{"formula": "Ga2In2Mg5Pd", "sg": "P4/mbm", "xc": "r2SCAN", "interband imaginary permittivity ε″ at 0.5 eV": 189, "interband imaginary permittivity ε″ at 0.75 eV": 122, "interband imaginary permittivity ε″ at 1 eV": 76, "interband imaginary permittivity ε″ at 1.25 eV": 44, "interband imaginary permittivity ε″ at 1.5 eV": 31, "interband imaginary permittivity ε″ at 2 eV": 18}
{"formula": "Mg4Pt3AuGa2", "sg": "C2", "xc": "OFR2", "ΔHf [eV atom⁻¹]": -0.69}
{"formula": "Ba2F8LaNa", "sg": "I-4m2", "xc": "r2SCAN + SOC", "band gap Eg including spin-orbit coupling (r2SCAN) [eV]": 7.35}
{"formula": "Ba2Pd6SbSn", "sg": "C2/m", "xc": "r2SCAN", "dNN(Pd–Sb) [Å]": 2.63, "dNN(Pd–Sn) [Å]": 2.64, "dNN(Ba–Pd) [Å]": 3.29}
{"formula": "monoclinic HfZrO4(10-2) [ferroelectric hafnia (210)] with a face-centered cubic Pt(111) overlayer", "xc": "r2SCAN+rVV10", "shortest interatomic distance across the interface [Å]": 2.01, "interface dipole [eV]": 0.631}
{"formula": "AsBaSb", "sg": "Amm2", "case": "at 3 GPa", "xc": "vdW-DF", "calculated electronic band gap [eV]": 0.00}
{"formula": "potassium metathioborate", "sg": "R-3c", "xc": "r2SCAN", "centroid of the K-projected phonon DOS [cm^-1]": 103, "centroid of the B-projected phonon DOS [cm^-1]": 642, "centroid of the S-projected phonon DOS [cm^-1]": 244}
{"formula": "V", "sg": "Im-3m", "case": "-2% biaxial strain in the (111) plane", "xc": "r2SCAN", "N(E) within ~0.2 eV of EF [states/eV per atom]": 1.694, "average electron speed at the Fermi level [10⁵ m/s]": 4.032, "energy relative to the unstrained structure [meV atom⁻¹]": 3.754, "mean in-plane stress σ∥ (positive = tensile) [GPa]": -2.767}
{"formula": "CsTmZnSe3", "sg": "Cmcm", "case": "Ni on Zn's site, in the growth that favours it most", "xc": "r2SCAN+rVV10 with HSE06 band edges", "E_f(q = +1, EF = E_VBM) [eV]": -0.07, "E_f(q = 0, EF = E_VBM) [eV]": 0.19, "E_f(q = -1, EF = E_VBM) [eV]": 1.70, "E_f(q = -2, EF = E_VBM) [eV]": 4.27}
{"formula": "Cl5CoCuTl", "sg": "P1", "xc": "r2SCAN+U+rVV10", "hull distance [meV atom⁻¹]": 49, "ρ [g/cm³]": 4.27, "formation energy E_f calculated with spin–orbit coupling (SOC) [eV atom⁻¹]": -0.899}
{"formula": "Ta3Pt2N", "sg": "P4132", "xc": "r2SCAN", "R(450 nm) [%]": 51, "R(550 nm) [%]": 50, "R(633 nm) [%]": 55, "R(650 nm) [%]": 55}
{"formula": "FePS(001)", "sg": "P21/c", "case": "outermost layer P, subsurface S", "xc": "r2SCAN", "direction-averaged surface stress (tensile positive) [N/m]": -1.3}
{"formula": "amorphous Te77S17Ge6", "xc": "r2SCAN+rVV10", "remark": "a learned potential made the glass; the alloy has partly unmixed; this method failed its lab check; its conductivities tend to be low", "100 K thermal conductivity by the Allen-Feldman (AF) method [W/m·K]": 0.131, "150 K thermal conductivity by the Allen-Feldman (AF) method [W/m·K]": 0.135, "200 K thermal conductivity by the Allen-Feldman (AF) method [W/m·K]": 0.137, "250 K thermal conductivity by the Allen-Feldman (AF) method [W/m·K]": 0.138, "400 K thermal conductivity by the Allen-Feldman (AF) method [W/m·K]": 0.139, "500 K thermal conductivity by the Allen-Feldman (AF) method [W/m·K]": 0.139}
{"formula": "Cl6NiRbZn", "sg": "C2", "xc": "HSE06", "largest sphere-integrated Ni moment magnitude [μ_B]": 1.08}
{"formula": "Ga2In6Se5Te3", "sg": "P3m1", "case": "point defect V_In[0] (site 3 of 6), 48-atom cell, chemical potentials of the pure elements", "xc": "PBEsol+D3", "remark": "doubtful: it includes the strain energy of another functional's geometry", "E_form [eV]": 3.34}
{"formula": "C6La2Sr", "sg": "P21", "xc": "AMSET without the carriers' screening of phonons (r2SCAN's bands fitted to HSE06's, with spin-orbit coupling)", "fraction of electron scattering due to polar phonons in the pure crystal at 900 K [%]": 98, "AMSET n-type PF_best/PF_worst at 900 K and the optimal doping for the best axis": 6.9, "AMSET-calculated best-axis power factor (PF) at 900 K, maximized over electron concentration [μW/(cm K²)]": 13.4, "electron conductivity σn at 900 K (10¹⁹ electrons/cm³, AMSET) [S/cm]": 9, "electron mobility at n = 10¹⁹ cm⁻³ and 900 K (AMSET) [cm²/(V s)]": 6}
{"formula": "Ca2In2LaZn2", "sg": "R-3m", "xc": "r2SCAN", "real part of the dielectric function at 633 nm": -5.1, "imaginary permittivity ε″ at 633 nm": 17}
{"formula": "InRh4Ti3", "sg": "R-3m", "xc": "r2SCAN", "ρλ along the worst axis [×10⁻¹⁶ Ω m²]": 18.9}
{"formula": "lanthanum vanadate", "sg": "I41/a", "case": "point defect O_i[0], 48-atom cell, chemical potentials of the pure elements", "xc": "HSE06", "remark": "doubtful: it includes the strain energy of another functional's geometry", "E_form [eV]": 1.70}
{"formula": "Mg2NbO6Sc", "sg": "R3", "xc": "r2SCAN", "absolute value of eQV_zz/h at the niobium nucleus [MHz]": 31.0, "max. NQR freq. (Nb) [MHz]": 5.17}
{"formula": "Ba2MgIn", "sg": "Fm-3m", "xc": "r2SCAN", "ΔHf [eV atom⁻¹]": -0.30}
{"formula": "Ru2MnSn", "sg": "Fm-3m", "case": "(111) surface, ending in half a plane of Ru over Sn and, on the other side, ending in half a plane of Ru over Mn", "xc": "r2SCAN", "mean specific surface energy [J m-2]": 2.38, "mean direction-averaged surface stress (tensile positive) [N/m]": 2.0}
{"formula": "SiN2", "sg": "Pa-3", "case": "+2% uniaxial strain along [111], other dimensions held", "xc": "N12", "energy relative to the unstrained structure [meV atom⁻¹]": 7.439, "uniaxial stress (tension positive) [GPa]": 17.15}
{"formula": "Sr2Zn4Ge3Bi", "sg": "P-4m2", "xc": "r2SCAN", "calculated electronic band gap Eg with SOC included [eV]": 0.00}
{"formula": "MgRhTe", "sg": "F-43m", "xc": "r2SCAN", "dNN(Mg–Rh) [Å]": 2.69, "dNN(Rh–Te) [Å]": 2.69}
{"formula": "Sc6AuC4", "sg": "Cmcm", "xc": "r2SCAN", "interband imaginary permittivity ε″ at 3 eV": 8.8, "interband imaginary permittivity ε″ at 5 eV": 6.9}
{"formula": "BaCa2Se4Sr", "sg": "P2/m", "xc": "r2SCAN and r2SCAN+rVV10", "optical permittivity ε_opt": 4.99, "ionic contribution to the dielectric constant": 6.25, "index of refraction (n)": 2.23, "refractive index anisotropy (Δn)": 0.008, "below-gap reflectance": 0.146, "electronic polarisability [Å³ per formula unit]": 32.1}
{"formula": "PtZn/InAlAs2(001) metal-semiconductor junction", "xc": "r2SCAN with HSE06 band edges", "remark": "this method failed its lab check", "Schottky barrier to the conduction band [eV]": 0.51, "Schottky barrier to the valence band [eV]": 0.85}
{"formula": "RbVF4·2H2O", "sg": "C2/c", "xc": "r2SCAN+U and HSE06", "ε(0)": 5.5}
{"formula": "SCBO(001)", "sg": "I4/mcm", "case": "outermost layer half a plane of Sr, subsurface Cu2B2O6", "xc": "r2SCAN", "perpendicular relaxation of the outermost strontium atoms away from the slab's central plane [Å]": -0.22}
{"formula": "B2Se6Sr3", "sg": "C2/c", "case": "temperature: 300 K", "xc": "r2SCAN+rVV10", "κL along a [W/m·K]": 1.4, "b-axis lattice thermal conductivity [W/m·K]": 1.2, "lattice thermal conductivity along the c axis [W/m·K]": 1.0}
{"formula": "Cd3MgSe4(110)", "sg": "P-43m", "xc": "r2SCAN", "surface formation energy [J m-2]": 0.41}